Simulation summary

* orthorhombic Na2BeTe2 [Ibam]: r²SCAN+rVV10 nearest neighbours (Be–Te) 2.49 Å, nearest neighbours (Na–Te) 3.14 Å
* CsHgScSe3 [Cmcm]: r²SCAN+rVV10 nearest neighbours (Hg–Se) 2.57 Å, nearest neighbours (Sc–Se) 2.77 Å, nearest neighbours (Cs–Se) 3.60 Å
* rhombohedral Ca2PI [R-3m]: r²SCAN+rVV10 nearest neighbours (Ca–P) 2.84 Å, nearest neighbours (Ca–I) 3.36 Å
* tetragonal VW4Cr5 [P4/mmm]: r2SCAN nearest neighbours (V–Cr) 2.57 Å, nearest neighbours (W–Cr) 2.60 Å